Computed values

1. NaGeP in P3m1: vdW-DF3-opt1 cell volume (Z = 1) 64.43 Å³
2. orthorhombic RbAg2TlSe2 in Pmma, orthorhombic: r2SCAN cell volume 337.4 Å³, number of atoms in the cell 12
3. tetragonal MnFePtCo in P4mm, tetragonal: PBEsol cell volume (Z = 1) 50.58 Å³
4. cubic AgNiCo4S8 in F-43m, cubic: r2SCAN cell volume 871.9 Å³, number of atoms in the cell 56
5. tetragonal BaPdTe in I4_1md, tetragonal: PBEsol cell volume 339.8 Å³, number of atoms in the cell 12
6. TaNi3GeSi3 in Pm: revTPSS cell volume (Z = 1) 104.4 Å³, volume per atom 13.06 Å³
7. trigonal Ba2LaN2 in P-3m1, trigonal: vdW-DF-cx cell volume (5 atoms) 131.6 Å³
8. orthorhombic BaNiF4 in Cmc2_1, orthorhombic: r2SCAN cell volume 347.1 Å³, number of formula units Z 4, volume per atom 14.46 Å³